Calculated properties

According to r2SCAN+rVV10, lanthanum arsenide (La$_4$As$_3$) (space group R$\bar{3}$m) has an energy above the hull (EAH) of 56 meV/atom, a cohesive energy of 5.24 eV per atom, a density of states at the Fermi level of 0.44 per eV per atom, a band-structure Sommerfeld coefficient γ$_{band}$ of 7.28 mJ/(mol K²) and a density ρ of 5.73 g/cm3. According to DFT (r2SCAN), VMoRu2 (space group P4/mmm) has an energy above the hull (EAH) of 80 meV/atom, a cohesive energy of 5.84 eV per atom, a density of states at the Fermi level of 0.54 per eV per atom, a band-structure Sommerfeld coefficient γ$_{band}$ of 5.08 mJ/(mol K²) and a density ρ of 10.32 g/cm3. According to DFT (r2SCAN), Hf$_4$IrAu intermetallic (space group P4/mmm) has an energy above the hull (EAH) of 50 meV/atom, a cohesive energy of 6.59 eV per atom, a density of states at the Fermi level of 0.50 per eV per atom, a band-structure Sommerfeld coefficient γ$_{band}$ of 7.02 mJ/(mol K²), a density ρ of 15.64 g/cm3 and a formation energy per atom including spin-orbit coupling of -0.596 eV per atom. According to DFT (r2SCAN), Zn$_3$Al$_5$ intermetallic (space group P$\bar{1}$) has an energy above the hull (EAH) of 91 meV/atom, a cohesive energy of 2.71 eV per atom, a density of states at the Fermi level of 0.33 per eV per atom, a band-structure Sommerfeld coefficient γ$_{band}$ of 6.16 mJ/(mol K²) and a density ρ of 4.29 g/cm3. At the DFT (r2SCAN) level, Ca3InAl (space group Cmcm) shows an energy above the hull (EAH) of 89 meV/atom, a cohesive energy of 2.77 eV per atom, a density of states at the Fermi level of 0.46 per eV per atom, a band-structure Sommerfeld coefficient γ$_{band}$ of 5.40 mJ/(mol K²) and a density ρ of 2.89 g/cm3. According to DFT (r2SCAN), Sr$_5$Mg$_4$Al intermetallic (space group P4/mmm) has an energy above the hull (EAH) of 58 meV/atom, a cohesive energy of 2.00 eV per atom, a density of states at the Fermi level of 0.81 per eV per atom, a band-structure Sommerfeld coefficient γ$_{band}$ of 19.1 mJ/(mol K²) and a density ρ of 2.62 g/cm3. According to DFT (r2SCAN), TaNi$_7$ intermetallic (space group P$\bar{6}$m2) has an energy above the hull (EAH) of 80 meV/atom, a cohesive energy of 5.16 eV per atom, a density of states at the Fermi level of 0.96 per eV per atom, a band-structure Sommerfeld coefficient γ$_{band}$ of 18.16 mJ/(mol K²), a density ρ of 10.91 g/cm3 and a formation energy per atom including spin-orbit coupling of -0.094 eV per atom. At the DFT (r2SCAN) level, strontium zinc ruthenium oxide (Sr$_2$ZnRuO$_6$) (space group P2$_1$/c) shows an energy above the hull (EAH) of 10 meV/atom, a cohesive energy of 4.91 eV per atom, a density of states at the Fermi level of 0.47 per eV per atom, a band-structure Sommerfeld coefficient γ$_{band}$ of 11.1 mJ/(mol K²) and a density ρ of 5.94 g/cm3. At the DFT (r2SCAN) level, YAu$_8$In$_2$ intermetallic (space group C2/m) shows an energy above the hull (EAH) of 39 meV/atom, a cohesive energy of 3.65 eV per atom, a density of states at the Fermi level of 0.30 per eV per atom, a band-structure Sommerfeld coefficient γ$_{band}$ of 7.9 mJ/(mol K²), a density ρ of 14.63 g/cm3 and a formation energy per atom including spin-orbit coupling of -0.351 eV per atom. According to r2SCAN+rVV10, barium manganese phosphide (BaMnP) (space group P4/nmm) has an energy above the hull (EAH) of 41 meV/atom, a cohesive energy of 4.00 eV per atom, a density of states at the Fermi level of 0.32 per eV per atom, a band-structure Sommerfeld coefficient γ$_{band}$ of 2.28 mJ/(mol K²) and a density ρ of 4.51 g/cm3. At the DFT (r2SCAN) level, PuIn (space group P4/mmm) shows an energy above the hull (EAH) of 5 meV/atom, a cohesive energy of 3.25 eV per atom, a density of states at the Fermi level of 1.23 per eV per atom, a band-structure Sommerfeld coefficient γ$_{band}$ of 5.82 mJ/(mol K²), a density ρ of 11.48 g/cm3 and a formation energy per atom including spin-orbit coupling of -0.407 eV per atom. According to DFT (r2SCAN), RhPt2Cu (space group R-3m) has an energy above the hull (EAH) of 48 meV/atom, a cohesive energy of 5.25 eV per atom, a density of states at the Fermi level of 1.09 per eV per atom, a band-structure Sommerfeld coefficient γ$_{band}$ of 10.24 mJ/(mol K²), a density ρ of 16.39 g/cm3 and a formation energy per atom including spin-orbit coupling of -0.071 eV per atom. According to DFT (r2SCAN), Lu$_2$OsPd intermetallic (space group P4/mmm) has an energy above the hull (EAH) of 0.0 meV/atom, a cohesive energy of 5.91 eV per atom, a density of states at the Fermi level of 0.26 per eV per atom, a band-structure Sommerfeld coefficient γ$_{band}$ of 2.48 mJ/(mol K²), a density ρ of 14.11 g/cm3 and a formation energy per atom including spin-orbit coupling of -0.691 eV per atom. At the DFT (r2SCAN) level, Ti$_4$Ni$_{15}$Al intermetallic (space group P4/mmm) shows an energy above the hull (EAH) of 2 meV/atom, a cohesive energy of 5.07 eV per atom, a density of states at the Fermi level of 0.26 per eV per atom, a band-structure Sommerfeld coefficient γ$_{band}$ of 12.0 mJ/(mol K²) and a density ρ of 8.08 g/cm3. At the DFT (r2SCAN) level, Sc8N5 (space group R-3m) shows an energy above the hull (EAH) of 28 meV/atom, a cohesive energy of 5.99 eV per atom, a density of states at the Fermi level of 0.48 per eV per atom, a band-structure Sommerfeld coefficient γ$_{band}$ of 14.7 mJ/(mol K²) and a density ρ of 3.77 g/cm3. When Cu13Fe2Ge2S16 (germanite, cubic, P-43n) is measured, the density is 4.46 g/cm³ (X-ray density). At the DFT (r2SCAN) level, Cu$_{13}$Fe$_2$Ge$_2$S$_{16}$ (space group P$\bar{4}$3m) shows an energy above the hull (EAH) of 31 meV/atom, a cohesive energy of 3.87 eV per atom, a density of states at the Fermi level of 0.38 per eV per atom, a band-structure Sommerfeld coefficient γ$_{band}$ of 29.4 mJ/(mol K²) and a density ρ of 4.58 g/cm3. According to DFT (r2SCAN), titanium manganese carbide (TiMn$_2$C) (space group P4/nmm) has an energy above the hull (EAH) of 16 meV/atom, a cohesive energy of 5.16 eV per atom, a density of states at the Fermi level of 0.40 per eV per atom, a band-structure Sommerfeld coefficient γ$_{band}$ of 3.76 mJ/(mol K²) and a density ρ of 5.83 g/cm3. At the DFT (r2SCAN) level, WMoBe4 (space group P-3m1) shows an energy above the hull (EAH) of 0.0 meV/atom, a cohesive energy of 5.12 eV per atom, a density of states at the Fermi level of 0.30 per eV per atom, a band-structure Sommerfeld coefficient γ$_{band}$ of 4.32 mJ/(mol K²), a density ρ of 8.42 g/cm3 and a formation energy per atom including spin-orbit coupling of -0.323 eV per atom. At the DFT (r2SCAN) level, calcium magnesium palladium germanide (CaMg$_2$Pd$_2$Ge$_2$) (space group R$\bar{3}$m) shows an energy above the hull (EAH) of 75 meV/atom, a cohesive energy of 3.66 eV per atom, a density of states at the Fermi level of 0.78 per eV per atom, a band-structure Sommerfeld coefficient γ$_{band}$ of 12.88 mJ/(mol K²) and a density ρ of 5.47 g/cm3. According to DFT (r2SCAN), niobium gallium germanide (Nb$_{12}$Ga$_3$Ge) (space group Pmmm) has an energy above the hull (EAH) of 50 meV/atom, a cohesive energy of 5.86 eV per atom, a density of states at the Fermi level of 1.57 per eV per atom, a band-structure Sommerfeld coefficient γ$_{band}$ of 59.2 mJ/(mol K²) and a density ρ of 8.45 g/cm3. According to DFT (r2SCAN), Ba6RhAg2Au (space group P21/c) has an energy above the hull (EAH) of 23 meV/atom, a cohesive energy of 3.02 eV per atom, a density of states at the Fermi level of 0.65 per eV per atom, a band-structure Sommerfeld coefficient γ$_{band}$ of 15.3 mJ/(mol K²), a density ρ of 5.40 g/cm3 and a formation energy per atom including spin-orbit coupling of -0.328 eV per atom. At the DFT (r2SCAN) level, YCuAg intermetallic (space group C2/m) shows an energy above the hull (EAH) of 6 meV/atom, a cohesive energy of 3.90 eV per atom, a density of states at the Fermi level of 0.46 per eV per atom, a band-structure Sommerfeld coefficient γ$_{band}$ of 3.21 mJ/(mol K²) and a density ρ of 7.34 g/cm3. According to DFT (r2SCAN), YMgPt$_4$Al$_2$ intermetallic (space group R$\bar{3}$m) has an energy above the hull (EAH) of 84 meV/atom, a cohesive energy of 5.55 eV per atom, a density of states at the Fermi level of 0.43 per eV per atom, a band-structure Sommerfeld coefficient γ$_{band}$ of 8.08 mJ/(mol K²), a density ρ of 11.6 g/cm3 and a formation energy per atom including spin-orbit coupling of -1.052 eV per atom. According to DFT (r2SCAN), Ba$_2$PtZn$_6$ intermetallic (space group P$\bar{3}$m1) has an energy above the hull (EAH) of 134 meV/atom, a cohesive energy of 2.35 eV per atom, a density of states at the Fermi level of 0.54 per eV per atom, a band-structure Sommerfeld coefficient γ$_{band}$ of 11.52 mJ/(mol K²), a density ρ of 7.02 g/cm3 and a formation energy per atom including spin-orbit coupling of -0.280 eV per atom. At the DFT (r2SCAN) level, calcium nickel phosphide (CaNi$_3$P$_2$) (space group C2/m) shows an energy above the hull (EAH) of 10 meV/atom, a cohesive energy of 4.63 eV per atom, a density of states at the Fermi level of 0.54 per eV per atom, a band-structure Sommerfeld coefficient γ$_{band}$ of 7.56 mJ/(mol K²) and a density ρ of 5.75 g/cm3. At the DFT (r2SCAN) level, molybdenum manganese phosphide (MoMnP) (space group P$\bar{6}$2m) shows an energy above the hull (EAH) of 21 meV/atom, a cohesive energy of 4.57 eV per atom, a density of states at the Fermi level of 0.45 per eV per atom, a band-structure Sommerfeld coefficient γ$_{band}$ of 3.15 mJ/(mol K²) and a density ρ of 7.88 g/cm3. At the DFT (r2SCAN) level, aluminum iridium oxide (Al$_2$IrO$_6$) (space group P4$_2$/mnm) shows an energy above the hull (EAH) of 42 meV/atom, a cohesive energy of 5.62 eV per atom, a density of states at the Fermi level of 0.13 per eV per atom, a band-structure Sommerfeld coefficient γ$_{band}$ of 2.70 mJ/(mol K²), a density ρ of 6.67 g/cm3 and a formation energy per atom including spin-orbit coupling of -2.147 eV per atom. At the DFT (r2SCAN) level, Zr$_4$CrZn$_3$ intermetallic (space group P4/mmm) shows an energy above the hull (EAH) of 55 meV/atom, a cohesive energy of 4.02 eV per atom, a density of states at the Fermi level of 0.54 per eV per atom, a band-structure Sommerfeld coefficient γ$_{band}$ of 10.16 mJ/(mol K²) and a density ρ of 6.94 g/cm3. According to DFT (r2SCAN), La$_2$Ni$_2$Ag$_3$ intermetallic (space group C2/m) has an energy above the hull (EAH) of 48 meV/atom, a cohesive energy of 3.92 eV per atom, a density of states at the Fermi level of 0.46 per eV per atom, a band-structure Sommerfeld coefficient γ$_{band}$ of 7.63 mJ/(mol K²) and a density ρ of 8.40 g/cm3. At the DFT (r2SCAN) level, Rh$_4$Pt$_4$In intermetallic (space group I4/mmm) shows an energy above the hull (EAH) of 69 meV/atom, a cohesive energy of 5.34 eV per atom, a density of states at the Fermi level of 1.29 per eV per atom, a band-structure Sommerfeld coefficient γ$_{band}$ of 27.45 mJ/(mol K²), a density ρ of 16.07 g/cm3 and a formation energy per atom including spin-orbit coupling of -0.129 eV per atom. According to DFT (r2SCAN), AgAu$_4$In intermetallic (space group Cmmm) has an energy above the hull (EAH) of 29 meV/atom, a cohesive energy of 3.26 eV per atom, a density of states at the Fermi level of 0.29 per eV per atom, a band-structure Sommerfeld coefficient γ$_{band}$ of 4.08 mJ/(mol K²), a density ρ of 15.34 g/cm3 and a formation energy per atom including spin-orbit coupling of -0.099 eV per atom. At the DFT (r2SCAN) level, Hf$_6$PtIn$_2$ intermetallic (space group P$\bar{6}$2m) shows an energy above the hull (EAH) of 0.0 meV/atom, a cohesive energy of 5.84 eV per atom, a density of states at the Fermi level of 0.72 per eV per atom, a band-structure Sommerfeld coefficient γ$_{band}$ of 15.30 mJ/(mol K²), a density ρ of 12.89 g/cm3 and a formation energy per atom including spin-orbit coupling of -0.438 eV per atom.